Crystal & Space group & Method & Average volume per atom [Å^3/atom] \\
\hline
PSSe$_{2}$Zn & P$\bar{1}$ & r2SCAN+D4 & 22 \\